Calculations on monazite-type CaSeO4 (temperature: 300 K) with r2SCAN yield a phonon thermal conductivity of 1.7 W/mK, a κL (isotopically pure) of 1.7 W/mK, a κL at 100 nm grain size of 1.5 W/mK, a thermal diffusivity due to phonons of 0.71 mm²/s, an isochoric volumetric heat capacity of 2.34 MJ/(m³ K) and a heat-capacity-weighted relative anharmonic linewidth (% of phonon frequency) of 3.7.
Calculations on BaSiN2 (Pnma) with r2SCAN yield a density of states effective mass for electrons of 1.7 mₑ, a NC (300 K) of 5.4e+19 cm⁻³, an E_CB2 − E_CB1 of 0.43 eV, an effective mass of a hole (m*h) of 0.75 mₑ, a hole density-of-states effective mass of 2.8 mₑ and a Nv at 300 K of 1.2e+20 cm⁻³.
Calculations on BaGa2O4 (Ama2) with HSE06 yield a computed VBM–CBM gap of 4.81 eV.
With r2SCAN+rVV10, we obtain for Cs3Sc3TiS8 (R-3m) an in-plane (ab) hole effective mass of 0.47 mₑ and an effective hole mass along the crystallographic c axis of 18 mₑ.
Calculations on Mn2SiO6 (C2/m) with r2SCAN+U yield a theoretical density of 4.73 g/cm³ and an E_compound − E_competing phases of 73 meV atom⁻¹.
Calculations on C16H16N2O (P-1) with r2SCAN yield a r2SCAN gap without SOC of 2.27 eV.
With r2SCAN, we obtain for Mg2NiPt (Fm-3m) an Im ε_inter at ħω = 3 eV of 9.2 and an Im ε_inter at ħω = 5 eV of 4.8.
Calculations on a neutral Sc vacancy (V_{Sc}) (next to 3 As and 3 S) in Sc6As3SeS2 (C2/m) (36-atom supercell) with r2SCAN+SOC yield a density of states within about 0.4 eV of the Fermi energy of 0.316 states/eV per atom.
Calculations on AgMgInSe3 (Cm) (temperature: 300 K) with r2SCAN+rVV10 yield a cubic-to-harmonic force ratio in percent at classical thermal displacements of 23, a 4ph percentage of the scattering rate of heat-carrying modes of 38 and a percentage contribution of tunneling to thermal conductivity of 8.
Calculations on Sr on Cs's site in Cs2ZrF6 (P-3m1) (in the growth that favours it most) with r2SCAN with HSE06 band edges (remark: further charges may be stable) yield an E_form at the VBM (q = +1) of -6.00 eV, an E_form at the VBM (q = 0) of 1.11 eV and an E_form at the VBM (q = -1) of 10.81 eV.
With r2SCAN, we obtain for CoMnN2 (I-42d) an average spin moment per Co atom including induced moments of 2.4 Bohr magnetons and an average spin moment per Mn atom including induced moments of 2.39 Bohr magnetons.
Calculations on AgGa8Al5 (I-4) with r2SCAN yield a lightness in the CIE L*a*b* color space of 91, a redness (a*) of 0.00, a CIELAB b* (+ yellow, − blue) of -1 and a chroma in the CIE L*a*b* colour space of 1.
With r2SCAN, we obtain for ScHf2ZrAs4 (P2/m) an E_form of -1.27 eV/atom.
With r2SCAN+rVV10, we obtain for amorphous Hf60Y34Si6 oxide (remark: a learned potential made the glass) a harmonic cV at 500 K of 0.375 J g⁻¹ K⁻¹ and a harmonic cV at 600 K of 0.387 J g⁻¹ K⁻¹.
With r2SCAN, we obtain for YZnSbO (P4/nmm) (temperature: 300 K) a median free path ℓ of the phonons that carry heat of 6.0 nm, a median speed of heat-carrying phonons of 2.3 km s⁻¹ and a median relaxation time of heat-carrying phonons of 3.3 ps.
With r2SCAN, we obtain for TaRuSi (Pnma) an EFG tensor eigenvalue Vzz for Ta of 9.97 ×10²¹ V/m², a η of the EFG at Ta of 0.76, a modulus of the tantalum nuclear quadrupole coupling e²Qq/h of 764 MHz, a highest Ta NQR frequency of 154 MHz, an EFG tensor eigenvalue Vzz for Ru of 1.59 ×10²¹ V/m² and a η of the EFG at Ru of 0.28.